Calculated properties

At the r2SCAN level, Hf<sub>3</sub>Ru<sub>2</sub>Cu (space group P4/mmm, No. 123) shows a cell volume V (Z = 1) of 101.0 Å³.

At the r2SCAN level, Ti12Al3Sb (space group Pmmm) shows a cell volume V (16 atoms) of 277.6 Å³.

According to PBE, ErCoGa5 (space group P4/mmm) has a cell volume V (Z = 1) of 121.1 Å³.

At the PBEsol level, NaLiGa2S4 (space group I-4) shows a cell volume V of 342.1 Å³ and a number of formula units Z of 2.

At the PBEsol level, CuSbSe2O8 (space group Pm) shows a cell volume V of 172.9 Å³ and a number of formula units Z of 1.

According to r2SCAN, CoH (space group Fm-3m) has a cell volume V of 50.07 Å³ and a number of atoms in the cell of 8.

According to r2SCAN, LiPt<sub>2</sub>Ga (space group P4/mmm, No. 123) has a cell volume V (Z = 1) of 54.72 Å³.

At the MACE-MPA-0 (machine-learned potential) level, CsRbSiH<sub>6</sub> (space group F-43m, No. 216) shows a cell volume V (36 atoms) of 597.2 Å³.

According to r2SCAN, ScTi<sub>9</sub>N<sub>9</sub> (space group P-1, No. 2) has a cell volume V (Z = 1) of 192.5 Å³ and a volume per atom of 10.13 Å³.

According to PBEsol, AgIn (space group C2/m, No. 12) has a cell volume V (4 atoms) of 80.25 Å³.

At the r2SCAN level, FeTa<sub>4</sub>S<sub>8</sub> (space group P6<sub>3</sub>/mmc, No. 194) shows a cell volume V (Z = 2) of 472.2 Å³.

At the r2SCAN level, Ga<sub>4</sub>SiS<sub>4</sub> (space group Pa-3, No. 205) shows a cell volume V (Z = 8) of 1508 Å³.

At the PBEsol level, AlGa2N2P (space group I-4m2) shows a cell volume V of 162.0 Å³, a number of atoms in the cell of 12 and a volume per atom of 13.50 Å³.

According to r²SCAN+rVV10, K<sub>3</sub>InP<sub>2</sub> (space group Ibam, No. 72) has a cell volume V of 739.0 Å³ and a number of formula units Z of 4.

According to r2SCAN, MgGa4P4S (space group R3m) has a cell volume V (hexagonal axes, 30 atoms) of 623.3 Å³.

According to revPBE+D3(BJ), Ga<sub>2</sub>Al<sub>3</sub>P<sub>2</sub>As<sub>3</sub> (space group Imm2, No. 44) has a cell volume V of 426.8 Å³ and a number of atoms in the cell of 20.

At the GFN1-xTB (tight binding) level, In<sub>5</sub>ScN<sub>6</sub> (space group P31m, No. 157) shows a cell volume V of 175.2 Å³, a number of atoms in the cell of 12 and a volume per atom of 14.60 Å³.

According to LDA, Al<sub>7</sub>As<sub>6</sub>Sb (space group I-4m2, No. 119) has a cell volume V (Z = 2) of 647.7 Å³.

At the LDA level, Sc<sub>4</sub>AsN<sub>3</sub> (space group Cm, No. 8) shows a cell volume V of 256.2 Å³ and a number of atoms in the cell of 16.

At the LDA level, Ni<sub>4</sub>SiGeO<sub>8</sub> (space group F-43m, No. 216) shows a cell volume V of 513.6 Å³ and a number of formula units Z of 4.

According to HSE06, Au<sub>3</sub>AlGa<sub>2</sub>O<sub>6</sub> (space group C2/m, No. 12) has a cell volume V (24 atoms) of 281.4 Å³.

At the LDA level, Ag3Zn (space group P63/mmc) shows a cell volume V of 123.1 Å³ and a number of formula units Z of 2.

According to MACE-MPA-0 (machine-learned potential), MnTe (space group Cmcm, No. 63) (remark: doubtful: it relaxed to a cell whose proportions differ from the given one's by over 8%) has a cell volume V of 191.4 Å³, a number of atoms in the cell of 8 and a volume per atom of 23.92 Å³.

According to r2SCAN, TbCu2Ga2 (space group P4/nmm) has a cell volume V (10 atoms) of 168.0 Å³ and a volume per atom of 16.80 Å³.